{"compound": "RuNaO2F2", "space_group": "I-42m, no. 121", "method": "r2SCAN meta-GGA", "volume of the conventional unit cell [Å³]": 296.9, "number of formula units Z": 4, "volume per atom [Å³]": 12.37}
{"compound": "C7H6N4Se", "space_group": "P-1, no. 2", "method": "rVV10", "volume of the conventional unit cell [Å³]": 390.3, "number of formula units Z": 2}